Y12Ni6Pb (Im-3) by DFT (r2SCAN) → avg. spin mag. moment per Ni (own + induced) 0.30 Bohr magnetons
NaCoPO4 (Pnma) by r²SCAN+U → avg. spin mag. moment per Co (own + induced) 3 Bohr magnetons